At the r2SCAN meta-GGA level, Ca₄ZrTa₃N₈ (R-3m) shows a DOS at the Fermi level of 0.27 per eV per atom.
At the r2SCAN meta-GGA level, GdYAgIn (F-43m) shows a DOS at the Fermi level of 0.50 per eV per atom.
According to r2SCAN meta-GGA, Nb₄RuPt₃ (Pmmm) has a DOS at the Fermi level of 0.72 per eV per atom.
According to r2SCAN meta-GGA, SrAu4In2Al (R-3m) has a DOS at the Fermi level of 0.30 per eV per atom.
At the r2SCAN meta-GGA level, Ca₃Pt₂Si₄ (C2/m) shows a DOS at the Fermi level of 0.38 per eV per atom.
According to r2SCAN meta-GGA, Y₂Cu₂Si (C2/c) has a DOS at the Fermi level of 0.59 per eV per atom.
According to r2SCAN meta-GGA, Mg₅HfIn₆ (Immm) has a DOS at the Fermi level of 0.40 per eV per atom.
According to r2SCAN meta-GGA, Sr₄Mg₃Rh₂ (C2/m) has a DOS at the Fermi level of 0.65 per eV per atom.
According to r2SCAN meta-GGA, SrMnHf₂N₄ (Cmcm) has a DOS at the Fermi level of 0.086 per eV per atom.
At the r2SCAN meta-GGA level, CrCoAs (Pnma) shows a DOS at the Fermi level of 0.35 per eV per atom.
At the r2SCAN meta-GGA level, SrPt₂Be₂ (Fddd) shows a DOS at the Fermi level of 0.093 per eV per atom.
At the r2SCAN meta-GGA level, CrNiPt₁₄ (P4/mmm) shows a DOS at the Fermi level of 1.35 per eV per atom.